crystal, theory, remark, CBM effective mass [m₀]
low-temperature Na2Ti3Cl8, WC, doubtful, 4.20